Formula; Symmetry; System; Method; Remark; Result
CuSe3SrTi; Cmcm; -; DFT-r2SCAN; -; "conduction-band density-of-states effective mass 1.8 m₀; effective density of states at the conduction band edge at 300 K 6.3e+19 cm⁻³; energy separation to the next conduction band of the same spin 0.33 eV; separation between the spin-up and spin-down conduction band minima 0.52 eV; hole mass 2.8 m₀; valence-band density-of-states effective mass 5.6 m₀"
Cl6Li2Os; R-3; nanosheet, layer count 1; DFT-HSE06; doubtful: it includes the strain energy of another functional's geometry; formation enthalpy -1.18 eV atom⁻¹
GaRh4Y5; P4/mmm; -; DFT-r2SCAN; -; "Vzz at the Ga nucleus -0.56 ×10²¹ V/m²; quadrupole asymmetry parameter for gallium 0.00; modulus of the gallium nuclear quadrupole coupling e²Qq/h 2.33 MHz; max. NQR freq. (Ga) 1.16 MHz"
C5Si3Ti2; R3m; -; DFT-HSE06; -; calculated bandgap energy 1.69 eV
AsIn5Sb4; I-4; -; DFT-PBEsol; -; formation enthalpy -0.09 eV atom⁻¹
LaMg2Sb2; I4/mmm; -; r2SCAN+rVV10; -; "Vzz at the La nucleus 4.04 ×10²¹ V/m²; quadrupole asymmetry parameter for lanthanum 0.00; modulus of the lanthanum nuclear quadrupole coupling e²Qq/h 20.1 MHz; max. NQR freq. (La) 4.32 MHz; Vzz at the Mg nucleus 0.20 ×10²¹ V/m²; quadrupole asymmetry parameter for magnesium 0.00"
Fe4Pd3; I4/mmm; -; PBEsol+DMFT; -; "maximum dynamically screened moment of a d shell in the paramagnetic state 2.698 μB; largest instantaneous d-shell magnetic moment 2.869 μB"
Zr2MnFe; P4/mmm; -; DFT-r2SCAN; -; "modulus of the manganese nuclear quadrupole coupling e²Qq/h 0.743 MHz; max. NQR freq. (Mn) 0.223 MHz; Vzz at the Fe nucleus -1.35 ×10²¹ V/m²; quadrupole asymmetry parameter for iron 0.00"
BS3Sc4; Cmmm; -; DFT-r2SCAN; -; "plasma energy 3.73 eV; root-mean-square Fermi velocity 6.30 ×10⁵ m/s; ρ0 × λ 22.4 ×10⁻¹⁶ Ω m²; ωp,min 3.56 eV; largest intraband plasma frequency 3.89 eV; product of bulk resistivity and mean free path (ρ0λ) along the optimal axis 21.2 ×10⁻¹⁶ Ω m²"
AlAsIn2P2; P3m1; zinc at the indium position (site 1 of 4), 1/16 substitution; DFT-r2SCAN; doubtful; "total magnetic moment per cell 0.435 μB; largest local spin magnetic moment μ_spin 0.036 μB"
scheelite-type calcium molybdenum oxide; I41/a; oxygen vacancy diffusion, ion charge: -2, path: the easiest; r2SCAN on a learned potential's paths; -; migration barrier 0.70 eV
RuTa3; P4/mmm; -; LDA+SOC; -; "DOS near EF (about ±0.2 eV) 0.493 states/eV per atom; Fermi-surface average of vF 5.055 10⁵ m/s"
tungsten diphosphide; C2/m; -; PBEsol+SOC; -; "ωp 2.7 eV; rms Fermi velocity 0.40 ×10⁶ m/s; ω_log 24 meV; Allen–Dynes root-mean-square phonon frequency ω2 30 meV; λ⟨(ħω)²⟩ 280 meV²; median phonon energy weighted by α²F(ω)/ω 26 meV"
selenium(I) chloride; P21/c; -; DFT-HSE06; -; "calculated Eg^dir 3.10 eV; calculated energy gap including spin-orbit interaction 3.04 eV"
(001) O6PdSe2 surface; P21/c; a half-occupied layer of O termination above a half-occupied layer of O and Se, from the bulk band edges; DFT-HSE06; -; E_vac − E_VBM 8.38 eV
Cl6In2Zr; R-3; -; rev-vdW-DF2; -; directional harmonic mean hole mass ⟨1/mh*⟩⁻¹ 0.930 m₀
half-Heusler PdSnZr; -; -; r2SCAN+rVV10 with independent particles and HSE06's gap; -; "spread of the absorption onset energy E_onset between polarisations 0.00 eV; ion-clamped dielectric constant within the independent-particle approximation (IPA) 17.53; α(589 nm) 46.67 per μm"
Sr1.75Ca0.25SiO4; P21/c; random alloy; DFT-r2SCAN; -; "heat of mixing 4.4 meV per atom; regular solution parameter Ω 0.140 eV per shared site; theoretical density 4.40 g/cm^3; relative volume deviation from Vegard's law 0.2 %"
La2OScY; P4/mmm; -; r2SCAN+rVV10; -; "scandium 3d occupation number per atom 1.5; Sc 3d-band center vs. EF (occupied states) -1.66 eV; oxygen 2p occupation number per atom 4.8; O 2p-band center vs. EF (occupied states) -5.12 eV"
orthorhombic AsCa3N; -; -; DFT-r2SCAN; -; "conduction-band density-of-states effective mass 0.57 m₀; effective density of states at the conduction band edge at 300 K 1.1e+19 cm⁻³; E_CB2 − E_CB1 0.00 eV; hole mass 0.53 m₀; valence-band density-of-states effective mass 0.62 m₀; hole effective density of states (Nv) at 300 K 1.2e+19 cm⁻³"
AgF4NaZn; Imma; -; DFT-r2SCAN; -; volume 14.1 Å³ per atom
chromium(III) metaphosphate; P21/c; -; r2SCAN+U; -; "antiferromagnetic transition temperature 2.7 K; T_ord (mean field) 5.1 K; ΘCW 3.5 K; bandwidth of spin-wave excitations 1.7 meV; largest spin-wave velocity 0.23 km/s; lowest magnon propagation speed 0.06 km/s"
(010) Fe2K4O5 surface; P21/c; O termination above O and KFe; r2SCAN+U; -; μ_loc (topmost Fe atoms) 3.40 μB
Sn3Ge4C; P3m1; -; WC; -; DOS near EF (about ±0.2 eV) 0.110 states/eV per atom
a-(TiO2)0.56(SiO2)0.21(ZrO2)0.17(GeO2)0.06; -; -; r2SCAN with HSE06's shift; a learned potential made the glass; "calculated Eg (Tauc) 4.246 eV; index of refraction at 633 nm 2.103"
Co2Ag2Cu; I4mm; -; AM05; -; magnetic moment 0.63 μB/atom
BiCrGeO6; P42nm; -; r2SCAN+U; -; "germanium 4s occupation number per atom 0.6; VBM-referenced center of mass of the occupied Ge 4s partial DOS -8.44 eV; germanium 4p occupation number per atom 0.9; VBM-referenced center of mass of the occupied Ge 4p partial DOS -5.45 eV; oxygen 2p occupation number per atom 5.0; VBM-referenced center of mass of the occupied O 2p partial DOS -3.45 eV"
H6Li3Rh; Pnma; -; DFT-r2SCAN; -; "energy above the ground-state hull 0.0 meV per atom; atomisation energy per atom 2.89 eV atom⁻¹; theoretical density 2.55 g/cm^3"
Cu4O5Pt; P2/m; -; DFT-r2SCAN; -; "energy above the ground-state hull 17 meV per atom; atomisation energy per atom 4.26 eV atom⁻¹; theoretical density 7.85 g/cm^3; SOC-corrected formation energy -0.713 eV atom⁻¹"
K3Pb2TaS6; C2/m; -; r2SCAN+rVV10; -; E(VB) − E(VB−1) 1.01 eV
C7H7MgNO6; C2/c; mobile holes (h⁺); r2SCAN+SOC; The holes are so heavy that they may hop rather than move in bands, which the calculation assumes; "maximum power factor per unit relaxation time (PF/τ) at 300 K 7.9 ×10¹⁰ W/(m K² s); maximum power factor per unit relaxation time (PF/τ) at 600 K 8.1 ×10¹⁰ W/(m K² s); maximum power factor per unit relaxation time (PF/τ) at 900 K 7.1 ×10¹⁰ W/(m K² s)"
LaIrP; I41md; -; DFT-r2SCAN; -; "plasma energy ħω_p along a 3.3 eV; c-axis plasma frequency 2.9 eV"